Simulation summary

- orthorhombic calcium sulphate (space group No. 31): DFT (r2SCAN) elastic tensor component C11 149 GPa, elastic tensor component C12 35.2 GPa, elastic tensor component C13 46.1 GPa, elastic tensor component C22 100 GPa, elastic tensor component C23 32.2 GPa, elastic tensor component C33 87.0 GPa
- monoclinic BaSrAg2S2Se (space group No. 8), under 1 GPa: DFT (r2SCAN) softest optical mode frequency at q = 0 (negative if unstable) 56.65 1/cm, relative permittivity ε_r (electronic contribution, averaged over directions) 6.196, zero-frequency electronic refractive index (directional average) 2.489
- Co2PdSn4 (space group R-3m): DFT (r2SCAN) average volume per atom 18.8 Å^3/atom
- C12H14CuN4O4 (space group P21): r2SCAN+rVV10 distance to the convex hull 204 meV per atom, atomisation energy per atom 4.85 eV per atom, density ρ 1.72 g/cm3
- cubic Mg2Rh6C (space group No. 225): DFT (r2SCAN) elastic tensor component C11 305 GPa, elastic tensor component C12 163 GPa, elastic tensor component C44 114 GPa
- tetragonal Ca2Pd4P3 (space group No. 119): DFT (r2SCAN) imaginary dielectric function ε_2 (interband only) at 0.5 eV 30, imaginary dielectric function ε_2 (interband only) at 0.75 eV 22, imaginary dielectric function ε_2 (interband only) at 1 eV 30, imaginary dielectric function ε_2 (interband only) at 1.25 eV 19, imaginary dielectric function ε_2 (interband only) at 1.5 eV 17, imaginary dielectric function ε_2 (interband only) at 2 eV 14
- MnNbO4 (space group C2/m), at 300 K: r2SCAN+U median group velocity of heat-carrying phonons along the direction of highest thermal conductivity 2.7 km/s, median τ_ph (heat carriers, highest-κ direction) 7.2 ps
- triclinic C24H34N4O6 (space group No. 2): r2SCAN+rVV10 effective mass of holes at 3° to the b-axis 1.4 m₀, effective mass of holes at 4° to the bc-plane normal 4.9 m₀
- Ag2MgAlS4 (space group I-4): hybrid DFT (HSE06) theoretical band gap in one spin channel 3.37 eV
- SrCaMgSbAs (space group Cmc21), O on As's site: hybrid DFT (HSE06) (+1/0) defect level above the top of the valence band 1.18 eV, donor ionization energy (+1/0) 0.38 eV, acceptor ionization energy (0/-1) 1.35 eV, (0/-1) defect level below the bottom of the conduction band 0.21 eV
- hexagonal MgHfGa (space group No. 194): DFT (r2SCAN) average net Bader charge per Mg atom 1.52 e, average net Bader charge per Hf atom 0.66 e, average net Bader charge per Ga atom -2.18 e
- YZr2Sn (space group Fm-3m): DFT (r2SCAN) (remark: the magnetic order is undecided) magnetic moment per atom 0.00 μ_B/atom
- monoclinic RhAg2F8 (space group No. 12), (100) facet, 14.5 Å thin film: DFT (r2SCAN) max. atomic spin moment m_s 0.974 μ_B
- rhombohedral SrLaSbTe (space group No. 160): r2SCAN+rVV10 theoretical spin-orbit-corrected direct band-gap energy 1.10 eV
- orthorhombic Ti3GaC (space group No. 63): DFT (r2SCAN) shear modulus μ 115 GPa, tensile modulus 277 GPa, Poisson ratio (ν) 0.21, density ρ 5.33 g/cm3, bulk modulus of elasticity 155 GPa, Ranganathan–Ostoja-Starzewski anisotropy index 0.15
- orthorhombic Ba3CoRu2O9 (space group No. 63): r2SCAN+U magnetic moment per atom 0.00 μ_B/atom
- monoclinic KLiCdO2 (space group No. 12): r2SCAN shifted to the HSE06 gap principal index of refraction at λ = 589 nm with vibration direction 58° from c 1.86, index of refraction for b-polarized light (589 nm) 1.93, refractive index at 589 nm for light polarized at 26° to a 2.00
- cubic Ni8RhS8 (space group No. 225): DFT (r2SCAN) imaginary dielectric function ε_2 (interband only) at 0.5 eV 76, imaginary dielectric function ε_2 (interband only) at 0.75 eV 32, imaginary dielectric function ε_2 (interband only) at 1 eV 18, imaginary dielectric function ε_2 (interband only) at 1.25 eV 16, imaginary dielectric function ε_2 (interband only) at 1.5 eV 18, imaginary dielectric function ε_2 (interband only) at 2 eV 20
- monoclinic Fe2Co8Ni (space group No. 12): DFT (r2SCAN) magnetization 2.02 T, electron spin polarisation at ε_F -60 %
- Li5TlO4 (space group P42/nmc), Mg on Tl's site: r2SCAN with HSE06 band edges zero-phonon energy for electron capture at a centre of charge 0 2.10 eV, relaxation energy for electron capture in charge state 0 1.10 eV, mean phonon energy E_ph for capture of an electron by the 0 charge state 57 meV, lower limit on the Huang–Rhys factor for electron capture by a center of charge 0 19.4, classical barrier for nonradiative electron capture in the 0 charge state 0.23 eV, PL peak position for radiative electron capture by the 0 charge state 1.00 eV
- C3H3KO3 (space group P21/c): r2SCAN and r2SCAN+rVV10 max. polar LO freq. 3134 1/cm
- tetragonal BaPtIn5 (space group No. 123): hybrid DFT (HSE06) (remark: doubtful: the k-mesh, or the interpolation on it, may be too coarse) density of states within about 0.2 eV of the Fermi energy 0.411 states/eV per atom
- BaMo(AsO4)2 (space group P-3): r2SCAN+U B_0 48 GPa
- orthorhombic MoAl2SbO8 (space group No. 65): PET-OMat-S (machine-learned potential) (remark: not the ground state) softest optical mode frequency at q = 0 (negative if unstable) 149.1 1/cm
- monoclinic SrPbHgO2Cl2 (space group No. 8): DFT (r2SCAN) shear modulus μ 16.0 GPa, tensile modulus 42.6 GPa, Poisson ratio (ν) 0.33, density ρ 6.43 g/cm3, bulk modulus of elasticity 42.4 GPa, Ranganathan–Ostoja-Starzewski anisotropy index 0.39
- celestine (strontium sulfate), holes: HSE06 + SOC thermopower at 300 K for a doping level of 1e+18 cm⁻³ 718 μV/K, thermopower at 300 K for a doping level of 1e+19 cm⁻³ 520 μV/K, thermopower at 300 K for a doping level of 1e+20 cm⁻³ 322 μV/K, thermopower at 300 K for a doping level of 1e+21 cm⁻³ 137 μV/K
- trigonal MoVTe4 (space group No. 164), In(V), 1 out of 6: PBEsol+DMFT max. long-lived d moment (PM state) 2.144 μ_B, instantaneous d-shell moment (maximum over sites) 2.743 μ_B
- rhombohedral H6SeSBr2 (space group No. 160), ε_biax = +1% in the (0001) plane, all other strains zero: DFT (LDA) electron band mass 0.31 m₀
- film of cubic NbO(100) on orthorhombic Cu3Al(021): r2SCAN+rVV10 interface separation energy 3.29 J m⁻², shortest distance across the interface 2.50 Å, work function difference (film minus the substrate) -1.70 eV
- monoclinic Mg2VO3(PO4) (space group No. 8): hybrid DFT (HSE06) ion-clamped dielectric constant 3.15, refractive index 1.78, linear birefringence 0.074, R (below E_g) 0.078, optical polarizability 12.4 Å³ per formula unit
- tetragonal La2ScRh4P3 (space group No. 115): DFT (r2SCAN) La 5d orbital occupancy per atom 2.2, occupied La 5d band centre relative to E_F -2.97 eV, La 4f orbital occupancy per atom 0.2, occupied La 4f band centre relative to E_F -2.16 eV, Sc 3d orbital occupancy per atom 1.8, occupied Sc 3d band centre relative to E_F -2.72 eV
- cubic MnIrCoGe (space group No. 216), under 6 GPa: DFT (r2SCAN) magnetic moment per atom 1.25 μ_B/atom